crystal	space group	system	functional	defect formation energy [eV]
Ca2Cu3ZnGa4	P-4m2, No. 115	neutral missing Ga atom (v_Ga) (site 1 of 3), vs. pure elements, 30 atoms/cell	PBEsol	1.7
CaCuSb	P63/mmc, No. 194	neutral missing Ca atom (v_Ca), vs. pure elements, 24 atoms/cell	r2SCAN	3.4
KFePO4	P21/c, No. 14	neutral missing O atom (v_O), O-rich	r²SCAN+U	4.7
Ag2CuSbTe4	I-42m, No. 121	neutral missing Te atom (v_Te), Te-rich	r2SCAN	0.5